Computed values

Within r2SCAN meta-GGA, the (001) surface of Mn2Ni (space group Pnma) is found to have a γ_surf of 2.01 J/m².

Te2Br2Cl2(010) (space group P1) was studied in r²SCAN+rVV10, where its γ_surf equals 0.16 J/m².

Within r2SCAN meta-GGA, beta-Al2Ca3N4(100) (remark: may be polar) is found to have a γ_surf of 1.68 J/m².

Ga2ZnGe3Te2(201) (space group C2) was studied in r2SCAN meta-GGA, where its γ_surf equals 0.53 J/m².

Sn3Pd2Mg8(100) (space group Cmmm) (4.3 Å slab) was studied in r²SCAN+rVV10 (remark: doubtful: it includes the strain energy of another functional's geometry), where its γ_surf equals 0.67 J/m².

Within r2SCAN meta-GGA, Re2W2ScC4(10-10) (space group P6_3mc) is found to have a γ_surf of 2.49 J/m².

Within r2SCAN meta-GGA, the (01-1) surface of Cu14Hg3Si7Se24 (space group P1) (remark: perhaps lowered by a distortion) is found to have a γ_surf of 0.27 J/m².

Hf2BN(001) (space group Cmcm) (9.5 Å slab) was studied in HSE06 hybrid DFT (remark: doubtful: it includes the strain energy of another functional's geometry), where its γ_surf equals 2.76 J/m².

Within r2SCAN meta-GGA, MgBa2B6O12(01-15) (space group R-3) (top layer 2 O, then O) is found to have a γ_surf of 0.45 J/m².

AuCs5As2(11-20) (space group R-3m) (12.3 Å slab) was studied in PET-OMat-S (machine-learned potential), where its γ_surf equals 0.14 J/m².

Within r2SCAN meta-GGA, Al4RhTb2Si2(001) (space group I4/mmm) is found to have a γ_surf of 1.07 J/m².

The (211) surface of Cs2RbBiTe3 (space group P213) was studied in r²SCAN+rVV10 (remark: perhaps lowered by a distortion), where its γ_surf equals 0.28 J/m².

Within r2SCAN meta-GGA, NbRb2F6(01-11) (space group P-3m1) (top layer 2 F, then F) is found to have a γ_surf of 0.19 J/m².

TcMo2(112) (space group I4/mmm) was studied in r²SCAN+rVV10, where its γ_surf equals 3.38 J/m².

CuNa2As(110) (space group Cmcm) was studied in r²SCAN+rVV10, where its γ_surf equals 0.59 J/m².

Within r2SCAN meta-GGA, the (-113) surface of Mg2TiNbO5N (space group P-1) is found to have a γ_surf of 1.09 J/m².